r2SCAN+rVV10 predicts that Ca3SbP in Pnma (at 300 K) has a cubic forces at classical thermal displacements percent of harmonic of 19, a four phonon percent of heat carrying phonons scattering of 15 and a tunnelling percent of conductivity of 18.

r2SCAN+rVV10 predicts that BaAsSe3 in P21/c (at 600 K) has a cubic forces at classical thermal displacements percent of harmonic of 27, a four phonon percent of heat carrying phonons scattering of 16 and a tunnelling percent of conductivity of 30.

r2SCAN meta-GGA predicts that BaPr2CoS5 in I4/mcm (at T = 300 K) has a cubic forces at classical thermal displacements percent of harmonic of 18, a four phonon percent of heat carrying phonons scattering of 9 and a tunnelling percent of conductivity of 16.

r2SCAN meta-GGA predicts that MgZnS2 in Pmc21 (at T = 600 K) has a cubic forces at classical thermal displacements percent of harmonic of 30, a four phonon percent of heat carrying phonons scattering of 18 and a tunnelling percent of conductivity of 3.